First-principles data

* RuPdZnGa [Pmmm]: r²SCAN field gradient Vzz (Ru) 2.75 ×10²¹ V/m², field gradient's asymmetry (Ru) 0.98, quadrupole coupling size (Ru) 30.6 MHz, highest NQR line (Ru) 8.13 MHz, field gradient Vzz (Pd) 5.05 ×10²¹ V/m², field gradient's asymmetry (Pd) 0.81
* Au3IrSn4Sr2 [P-4m2]: r²SCAN field gradient Vzz (Sr) -1.10 ×10²¹ V/m², field gradient's asymmetry (Sr) 0.20, quadrupole coupling size (Sr) 8.10 MHz, highest NQR line (Sr) 1.34 MHz
* GeNi3Zn2 [Cmmm]: r²SCAN field gradient Vzz (Zn) 1.10 ×10²¹ V/m², field gradient's asymmetry (Zn) 0.69, quadrupole coupling size (Zn) 3.25 MHz, highest NQR line (Zn) 0.905 MHz, field gradient Vzz (Ge) -3.89 ×10²¹ V/m², field gradient's asymmetry (Ge) 0.51
* gallium molybdate [Pbcn]: r²SCAN field gradient Vzz (Ga) 0.58 ×10²¹ V/m², field gradient's asymmetry (Ga) 0.68, quadrupole coupling size (Ga) 2.41 MHz, highest NQR line (Ga) 1.29 MHz
* In5Sr [P6/mmm]: r²SCAN field gradient Vzz (Sr) -0.80 ×10²¹ V/m², field gradient's asymmetry (Sr) 0.00, quadrupole coupling size (Sr) 5.91 MHz, highest NQR line (Sr) 0.985 MHz
* CaAu2Al [R-3m]: r²SCAN field gradient Vzz (Ca) -1.88 ×10²¹ V/m², field gradient's asymmetry (Ca) 0.00, quadrupole coupling size (Ca) 1.85 MHz, highest NQR line (Ca) 0.397 MHz, field gradient Vzz (Al) 3.47 ×10²¹ V/m², field gradient's asymmetry (Al) 0.00
* MgIn3Bi [P-1]: r²SCAN+rVV10 field gradient Vzz (Mg) -0.32 ×10²¹ V/m², field gradient's asymmetry (Mg) 0.90, quadrupole coupling size (Mg) 1.53 MHz, highest NQR line (Mg) 0.412 MHz, field gradient Vzz (Bi) 31.5 ×10²¹ V/m², field gradient's asymmetry (Bi) 0.11
* CaF9Pd3 [Cc]: r²SCAN field gradient Vzz (Ca) -4.84 ×10²¹ V/m², field gradient's asymmetry (Ca) 0.44, quadrupole coupling size (Ca) 4.78 MHz, highest NQR line (Ca) 1.00 MHz
* Y2SiP [Cmcm]: r²SCAN field gradient Vzz (Si) -4.05 ×10²¹ V/m², field gradient's asymmetry (Si) 0.21, field gradient Vzz (P) -1.35 ×10²¹ V/m², field gradient's asymmetry (P) 0.39
* AlN8Ti7 [Fm-3m]: r²SCAN field gradient Vzz (Al) 0.00 ×10²¹ V/m²
* CsC2N5 [C2/c]: r²SCAN field gradient Vzz (Cs) 5.12 ×10²¹ V/m², field gradient's asymmetry (Cs) 0.12, quadrupole coupling size (Cs) 0.425 MHz, highest NQR line (Cs) 0.091 MHz
* InPdTi6 [Pm-3]: r²SCAN field gradient Vzz (Ti) 3.07 ×10²¹ V/m², field gradient's asymmetry (Ti) 0.84, quadrupole coupling size (Ti) 18.3 MHz, highest NQR line (Ti) 3.63 MHz, field gradient Vzz (Pd) -0.23 ×10²¹ V/m², field gradient's asymmetry (Pd) 0.00
* Ag2BaGeSn [P4/nmm]: r²SCAN field gradient Vzz (Ge) 2.06 ×10²¹ V/m², field gradient's asymmetry (Ge) 0.00, quadrupole coupling size (Ge) 9.78 MHz, highest NQR line (Ge) 1.63 MHz
* AlFe3Sc2 [R-3m]: r²SCAN field gradient Vzz (Sc) 0.14 ×10²¹ V/m², field gradient's asymmetry (Sc) 0.00, quadrupole coupling size (Sc) 0.742 MHz, highest NQR line (Sc) 0.159 MHz, field gradient Vzz (Fe) -6.13 ×10²¹ V/m², field gradient's asymmetry (Fe) 0.32
* CuTiZn6 [P4/mmm]: r²SCAN field gradient Vzz (Cu) -0.94 ×10²¹ V/m², field gradient's asymmetry (Cu) 0.00, quadrupole coupling size (Cu) 5.02 MHz, highest NQR line (Cu) 2.51 MHz
* BaInNdO4 [P2_1/c]: r²SCAN field gradient Vzz (Ba) 10.4 ×10²¹ V/m², field gradient's asymmetry (Ba) 0.57, quadrupole coupling size (Ba) 59.2 MHz, highest NQR line (Ba) 31.2 MHz, field gradient Vzz (In) -6.12 ×10²¹ V/m², field gradient's asymmetry (In) 0.86
* Ga2YZn [Cmcm]: r²SCAN field gradient Vzz (Ga) 3.88 ×10²¹ V/m², field gradient's asymmetry (Ga) 0.38, quadrupole coupling size (Ga) 16.0 MHz, highest NQR line (Ga) 8.22 MHz
* GaNi3Sc4 [R-3m]: r²SCAN field gradient Vzz (Ga) -1.42 ×10²¹ V/m², field gradient's asymmetry (Ga) 0.00, quadrupole coupling size (Ga) 5.88 MHz, highest NQR line (Ga) 2.94 MHz
* Bi2PaRb2S6 [C2/m]: r²SCAN+rVV10 field gradient Vzz (Rb) -4.83 ×10²¹ V/m², field gradient's asymmetry (Rb) 0.24, quadrupole coupling size (Rb) 15.6 MHz, highest NQR line (Rb) 7.87 MHz, field gradient Vzz (Bi) -4.09 ×10²¹ V/m², field gradient's asymmetry (Bi) 0.99
* CaGe2Y2 [P4/mbm]: r²SCAN field gradient Vzz (Ca) 0.36 ×10²¹ V/m², field gradient's asymmetry (Ca) 0.00, quadrupole coupling size (Ca) 0.351 MHz, highest NQR line (Ca) 0.075 MHz, field gradient Vzz (Y) 2.60 ×10²¹ V/m², field gradient's asymmetry (Y) 0.63
* AsSbSe2Te [R3m]: r²SCAN+rVV10 field gradient Vzz (Sb) -0.083 ×10²¹ V/m², field gradient's asymmetry (Sb) 0.00, quadrupole coupling size (Sb) 1.08 MHz, highest NQR line (Sb) 0.325 MHz, field gradient Vzz (As) 0.21 ×10²¹ V/m², field gradient's asymmetry (As) 0.00
* Tl3BiNp2S6 [C2/m]: r²SCAN+rVV10 field gradient Vzz (Bi) -9.63 ×10²¹ V/m², field gradient's asymmetry (Bi) 0.16, quadrupole coupling size (Bi) 98.3 MHz, highest NQR line (Bi) 16.3 MHz
* Ir4Sn6Zr [I-42m]: r²SCAN field gradient Vzz (Zr) 5.63 ×10²¹ V/m², field gradient's asymmetry (Zr) 0.00, quadrupole coupling size (Zr) 23.9 MHz, highest NQR line (Zr) 7.18 MHz
* ErSi2 [P6/mmm]: r²SCAN field gradient Vzz (Si) -1.78 ×10²¹ V/m², field gradient's asymmetry (Si) 0.00